Q: What does r²SCAN give for hexagonal RhScGe (P6̄2m)?
A: The root mean square Fermi velocity is 5.58 10⁵ m/s and the ω_p,max/ω_p,min is 4.29.

Q: What does r²SCAN give for Ni4Si3P9 (R3)?
A: The root mean square Fermi velocity is 2.83 10⁵ m/s.

Task: estimate the r²SCAN result for monoclinic Fe₇N (C2/m).
Answer: root mean square Fermi velocity 3.47 10⁵ m/s and ω_p²(majority spin) − ω_p²(minority spin) 3.8 eV²

Task: estimate the r²SCAN result for hexagonal Pd₃Mn₃Si₂As (P6̄2m).
Answer: root mean square Fermi velocity 4.69 10⁵ m/s and ω_p²(majority spin) − ω_p²(minority spin) 8.0 eV²

Task: estimate the r²SCAN result for Mn2PtAl (I4/mmm).
Answer: root mean square Fermi velocity 4.98 10⁵ m/s

Task: estimate the r²SCAN result for CuZr3Te6 (P21/m).
Answer: root mean square Fermi velocity 3.06 10⁵ m/s

Q: What does r²SCAN give for Hf2V2AlC2N (P63/mmc)?
A: The root mean square Fermi velocity is 1.71 10⁵ m/s.

Task: estimate the r²SCAN result for cubic BePd₂Si (Fm3̄m).
Answer: root mean square Fermi velocity 9.95 10⁵ m/s

Q: What does r²SCAN give for monoclinic Ni₄Ta₃P₄ (Pm)?
A: The root mean square Fermi velocity is 2.12 10⁵ m/s.

Q: What does r²SCAN give for rhombohedral K₄Cs₃I (R3̄m)?
A: The root mean square Fermi velocity is 5.51 10⁵ m/s and the intermediate plasma frequency ω_p normalized to the smallest ω_p is 3.7.

Q: What does r²SCAN give for tetragonal GaVRu₂ (I4/mmm)?
A: The root mean square Fermi velocity is 2.62 10⁵ m/s.

Task: estimate the r²SCAN result for Ni2P (P-62m).
Answer: root mean square Fermi velocity 3.01 10⁵ m/s